First-principles data

At the r2SCAN+rVV10 level, Li₂Y₂USe₆ [C2/m, #12] shows an electrons per atom (filled shells, Y 4d) of 1.8, an electrons per atom (filled shells, U 6d) of 2.4, an electrons per atom (filled shells, U 5f) of 2.9, a band centre from the valence band top (filled shells, U 5f) of -0.60 eV, an electrons per atom (filled shells, Se 4p) of 4.7 and a band centre from the valence band top (filled shells, Se 4p) of -2.41 eV. According to r2SCAN, Y₂Mg₃Au₉ [C222, #21] has an electrons per atom (filled shells, Y 4d) of 2.2, a band centre from the Fermi level (filled shells, Y 4d) of -2.99 eV, an electrons per atom (filled shells, Au 5d) of 9.7 and a band centre from the Fermi level (filled shells, Au 5d) of -4.88 eV. According to r2SCAN, Ca₂MnNi₄As₃ [P4̄m2, #115] has an electrons per atom (filled shells, As 4p) of 4.2 and a band centre from the Fermi level (filled shells, As 4p) of -4.18 eV. At the r2SCAN+U level, TiF₃ [Cmmm, #65] shows an electrons per atom (filled shells, Ti 3d) of 1.9, a band centre from the valence band top (filled shells, Ti 3d) of -3.91 eV, an electrons per atom (filled shells, F 2p) of 5.6 and a band centre from the valence band top (filled shells, F 2p) of -6.09 eV. According to r2SCAN, AgIn₆Sn₃ [P2₁/m, #11] has an electrons per atom (filled shells, Ag 4d) of 9.7, a band centre from the Fermi level (filled shells, Ag 4d) of -5.39 eV, an electrons per atom (filled shells, In 5s) of 1.3, a band centre from the Fermi level (filled shells, In 5s) of -4.88 eV, an electrons per atom (filled shells, In 5p) of 1.8 and a band centre from the Fermi level (filled shells, In 5p) of -3.56 eV. At the r2SCAN+rVV10 level, BaYAuTe₃ [Pnma, #62] shows an electrons per atom (filled shells, Ba 5p) of 6.0, a band centre from the valence band top (filled shells, Ba 5p) of -13.82 eV, an electrons per atom (filled shells, Y 4d) of 1.9, an electrons per atom (filled shells, Au 5d) of 9.8, a band centre from the valence band top (filled shells, Au 5d) of -4.32 eV and an electrons per atom (filled shells, Te 5s) of 1.8. According to r2SCAN+rVV10, W₂MoTe₂Se₂S₂ [P3m1, #156] has an electrons per atom (filled shells, Te 5p) of 4.1, a band centre from the valence band top (filled shells, Te 5p) of -3.44 eV, an electrons per atom (filled shells, Se 4p) of 4.2, a band centre from the valence band top (filled shells, Se 4p) of -3.89 eV, an electrons per atom (filled shells, S 3p) of 4.3 and a band centre from the valence band top (filled shells, S 3p) of -4.70 eV. According to r2SCAN+rVV10, RbGeH₂ [C2, #5] has an electrons per atom (filled shells, Rb 4p) of 6.0, a band centre from the valence band top (filled shells, Rb 4p) of -11.26 eV, an electrons per atom (filled shells, Ge 4s) of 1.5, a band centre from the valence band top (filled shells, Ge 4s) of -7.22 eV, an electrons per atom (filled shells, Ge 4p) of 3.0 and a band centre from the valence band top (filled shells, Ge 4p) of -1.92 eV.